| Compound | Space group | Functional | Result |
|---|---|---|---|
| Sc2InC | R-3m | r²SCAN | basal-plane ρλ 18.25 10⁻¹⁶ Ω m²; (ρλ)_c 255.5 10⁻¹⁶ Ω m² |
| tetragonal RhIrBaC<sub>2</sub> | #119 | GGA-PBEsol | basal-plane ρλ 30.70 10⁻¹⁶ Ω m²; Poisson's ratio (Hill) 0.302; v<sub>L</sub> (polycrystal) 4.741 km s⁻¹; polycrystalline transverse sound velocity 2.526 km s⁻¹; θ<sub>D</sub> from elastic constants 335.5 K |